Calculated properties

Compound & Space group & Case & Theory & Remark & Result \\
\hline
calcium hafnium nitride CaHf4N6 & Cmcm, orthorhombic & - & DFT-PBEsol & - & mass density 10.18 g/cm³; decomposition energy ΔE_d (compound minus competing phases) -8 meV/atom \\
Sr2NF (strontium nitride fluoride) & R-3m, rhombohedral & - & DFT (r2SCAN) & - & ab-plane hole mass 4.5 m_e \\
1L-BiOI supported on Pb(100) & - & - & r2SCAN+rVV10 & - & unrelaxed W_sep 0.283 J m⁻²; interfacial spacing 3.555 Å; WF of the contact 3.996 eV; vacuum level (VL) shift due to the added sheet 0.343 eV \\
beta-gallium oxide & - & nearest-neighbor Hf_{Ga}–Ca_{Ga} pair & DFT (r2SCAN) & - & charge-state transition level (+1/0) referenced to the VBM -0.09 eV \\
Si0.3125Ge0.6875/Ge on Ge(001) & - & - & HSE06 + SOC & - & CBO (Ge − Si0.3125Ge0.6875) 0.151 eV; VBO (Si0.3125Ge0.6875 − Ge) -0.189 eV; calculated E_g(Si0.3125Ge0.6875) 0.753 eV; calculated E_g(Ge) 0.716 eV \\
strontium calcium oxide Sr3CaO4 & Cmmm, orthorhombic & electrons in the conduction band & HSE06 + SOC & - & S at carrier concentration 1e+18 cm⁻³ and T = 600 K -602 μV/K; S at carrier concentration 1e+19 cm⁻³ and T = 600 K -405 μV/K; S at carrier concentration 1e+20 cm⁻³ and T = 600 K -217 μV/K; S at carrier concentration 1e+21 cm⁻³ and T = 600 K -72 μV/K \\
RuAl5 & I4/mcm & - & DFT (r2SCAN) & - & mass density 3.952 g/cm³; average nearest-neighbour interatomic distance 2.556 Å; a 6.392 Å; lattice parameter c 9.707 Å; average Ru-site bond length (10 nearest neighbors) 2.582 Å \\
magnesium cadmium selenide MgCdSe2 & P-4m2, tetragonal & N_{Se}, in the growth that favours it most & r2SCAN+rVV10 with HSE06 band edges & - & defect formation enthalpy with the Fermi energy at midgap 2.51 eV \\
copper aluminum zirconium sulfide CuAlZrS4 & Imma, orthorhombic & - & HSE06 + SOC & - & relaxation-time-normalized electrical conductivity of the undoped crystal parallel to the a axis at 600 K 0.0016 ×10¹⁸ per Ω m s; relaxation-time-normalized electrical conductivity of the undoped crystal parallel to the a axis at 900 K 0.051 ×10¹⁸ per Ω m s; intrinsic b-axis conductivity normalised by the relaxation time τ at 600 K 0.00090 ×10¹⁸ per Ω m s; intrinsic b-axis conductivity normalised by the relaxation time τ at 900 K 0.031 ×10¹⁸ per Ω m s; intrinsic c-axis conductivity normalised by the relaxation time τ at 600 K 0.00067 ×10¹⁸ per Ω m s; intrinsic c-axis conductivity normalised by the relaxation time τ at 900 K 0.021 ×10¹⁸ per Ω m s \\
K2Zn4Mn2Si4O15 & Imm2, orthorhombic & - & r2SCAN+U & - & modulus of rigidity (G) 34.1 GPa; Young's modulus E 92.3 GPa; Poisson's ratio 0.35; mass density 3.60 g/cm³; hydrostatic bulk modulus 105 GPa; A^U 0.53 \\
KAgO & I4/mmm & - & DFT (r2SCAN) & - & electron Fröhlich coupling constant 1.97; binding energy of the electron polaron 64 meV; conduction-band polaron mass 0.99 m_e; Fröhlich coupling constant α for holes 4.50; hole polaron binding energy 155 meV; mean energy of the longitudinal polar phonons 32 meV \\
InGa5Al intermetallic & P4/mmm, tetragonal & - & DFT (r2SCAN) & - & free-carrier plasma energy without interband screening 8.94 eV; unscreened plasma energy (minimum over polarisation directions) 7.97 eV; lowest-energy plasmon 13.31 eV; plasmonic quality factor −ε_1/ε_2 at 633 nm 1.8; opaque-surface solar absorptance α_sol 13 %; fraction of daylight transmitted by a 10-nm-thick film 9 % \\
Y6Ni2Al intermetallic & Immm, orthorhombic & - & DFT (r2SCAN) & - & DOS at E_F 0.88 per eV per atom \\
Ca4AsPO & I4mm, tetragonal & F_{O}, in the growth that favours it most & r2SCAN with HSE06 band edges & - & defect formation enthalpy with the Fermi energy at midgap -0.21 eV \\
Y5Rh2Pt2 & Cmce & - & DFT (r2SCAN) & - & wavelength of the dip in reflectivity 530 nm; reflectance at the dip 48 % \\
barium iridium boride BaIr2B2 & I4/mmm, tetragonal & - & DFT (r2SCAN) & - & DOS at E_F 0.23 per eV per atom \\
In2S3 (indium sulfide) & P6_1, hexagonal & - & r2SCAN+rVV10 and r2SCAN & - & strongest IR peak position 276 cm^-1; infrared intensity I_IR of the strongest IR-active phonon 394 km/mol; total intensity of the IR-active modes 1608 km/mol; max. polar LO freq. 361 cm^-1 \\
Ti3Cu4Ga4 intermetallic & Immm, orthorhombic & - & DFT (r2SCAN) & - & ρλ along the worst axis 70.9 ×10⁻¹⁶ Ω m² \\
calcium yttrium sulfide CaY3S4 & I4/mmm, tetragonal & - & DFT (r2SCAN) & - & B_0 90 GPa \\
potassium lithium manganese hydride K2LiMnH6 & P-3m1, trigonal & - & hybrid DFT (HSE06) & - & calculated band gap E_g 2.8 eV \\
Fe5Pd intermetallic & Cmmm, orthorhombic & - & DFT (r2SCAN) & - & mass density 8.54 g/cm³; decomposition energy ΔE_d (compound minus competing phases) 23 meV/atom; cohesion energy 4.59 eV atom⁻¹; DOS at E_F 0.41 per eV per atom \\
CdPtSn intermetallic & F-43m, cubic & - & DFT (r2SCAN) & - & elastic stiffness c44 27.54 GPa; Hill-averaged Poisson ratio 0.386; longitudinal sound velocity v_l (polycrystalline) 3.606 km s⁻¹; v_t (polycrystal) 1.552 km s⁻¹; Debye temperature derived from elastic moduli 187.2 K \\
lead germanide PbGe7 & P3m1, trigonal & - & DFT (r2SCAN) & metallic, and in good metals electrons carry most of the heat; the lattice part leaves out scattering by electrons, so may be too high & lowest zone-center optical phonon frequency (negative if imaginary) 32.64 cm^-1; isotropic average of the lattice thermal conductivity tensor at 300 K 11.94 W m-1 K-1; lattice thermal conductivity perpendicular to the c axis at 300 K 14.98 W m-1 K-1; lattice thermal conductivity κ_L along c at 300 K 5.846 W m-1 K-1; lattice thermal conductivity (κ_xx + κ_yy + κ_zz)/3 at 300 K with one isotope per element 12.93 W m-1 K-1 \\
magnesium zinc sulfide MgZn3S4 & P-43m, cubic & Zn_{S} & r2SCAN with HSE06 band edges & further charges may be stable & charge-state transition level (+2/+1) referenced to the VBM 1.89 eV; charge-state transition level (+2/+1) under the CBM 1.68 eV; charge-state transition level (+1/0) referenced to the VBM 2.07 eV; charge-state transition level (+1/0) under the CBM 1.50 eV; charge-state transition level (0/-1) referenced to the VBM 3.07 eV; charge-state transition level (0/-1) under the CBM 0.50 eV \\